First-principles data

Gd2Ir3Zn(0001) slab [R-3m, #166] | r²SCAN | E_vac − E_F: 3.03 eV
Pd7Au5 [C2/m], (100) surface | r²SCAN | E_vac − E_F: 5.21 eV
ErPd2Si2 [I4/mmm], (100) surface, 4.1 Å film | GGA-PBEsol | E_vac − E_F: 4.32 eV
Hf6TcFe5(100) slab [Immm, #71], ISPIN = 1 | r²SCAN | E_vac − E_F: 4.40 eV
Ba4AgZn3(001) slab [Pmm2, #25], Ba termination above Zn, Zn, Ba, Ba and Ag | r²SCAN | E_vac − E_F: 1.98 eV
In11S16(001) slab [P-4m2, #115] | r²SCAN | E_vac − E_F: 4.41 eV
Ta4Nb [I4/m], (001) surface, 11.5 Å film | HISS | E_vac − E_F: 3.74 eV
RuIr2(01-11) slab [P-3m1, #164], RuIr2 termination above RuIr2 | r²SCAN | E_vac − E_F: 5.36 eV
Hf3TaNb2C6 [C2/m], (010) surface, 14.4 Å film | BEEF-vdW | E_vac − E_F: 3.86 eV
Heusler ScCu2Ga(100) slab, 2 Cu termination above ScGa | r²SCAN | E_vac − E_F: 4.39 eV
Nb2S3Te, ultrathin sheet, +1.6% uniaxial strain along the shortest lattice vector, other dimensions fixed | GGA-PBEsol (remark: doubtful) | E_vac − E_F: 5.75 eV
Pt3Ge2 [Pnma], (211) surface | r²SCAN | E_vac − E_F: 4.92 eV
Ru3Os(0001) slab [P63/mmc, #194] | r²SCAN | E_vac − E_F: 5.14 eV
Zr6N5(201) slab [C2/m, #12] | r²SCAN | E_vac − E_F: 2.52 eV
Heusler Co2FeGe [Fm-3m], (111) surface | r²SCAN | E_vac − E_F: 4.68 eV
LaThB4C2(011) slab [Pbam, #55] | r²SCAN | E_vac − E_F: 2.45 eV
Co2AgCu(100) slab [I4/mmm, #139], 5.3 Å thick layer | HISS (remark: doubtful) | E_vac − E_F: 4.08 eV
Zr5AlSn3(10-11) slab [P63/mcm, #193], Zr termination above Al | r²SCAN | E_vac − E_F: 3.73 eV
Pd6InBi2, (10-10) surface slab, roughly 13 angstroms thick, using the ordered phase's crystallographic axes, outermost palladium atoms replaced by silver | SCAN+rVV10 | E_vac − E_F: 4.41 eV
Hf2Ni(103) slab [I4/mcm, #140], ISPIN = 1 | r²SCAN | E_vac − E_F: 3.77 eV
AgAl(001) slab [P21/m, #11], 19.9 Å thick layer | HSE (remark: doubtful) | E_vac − E_F: 4.44 eV
FeCo(111) slab [Fd-3m, #227] | r²SCAN | E_vac − E_F: 4.05 eV
Sc5TiN6(131) slab [C2/m, #12], Sc5TiN6 termination above Sc5TiN6 | r²SCAN | E_vac − E_F: 2.55 eV
MnFe2Co3(111) slab [P4/mmm, #123] | r²SCAN | E_vac − E_F: 4.37 eV